DFT results

formula	symmetry	method	energy above hull (E_hull) [meV/atom]	cohesive energy (E_coh) [eV atom⁻¹]	N(E_F) [per eV per atom]	unrenormalised electronic heat capacity coefficient [mJ/(mol K²)]	D_calc [g/cc]	E_form (SOC) [eV atom⁻¹]
SrMgPt2Sn	I-4m2	r²SCAN	48	4.50	0.43	5.10	9.29	-0.849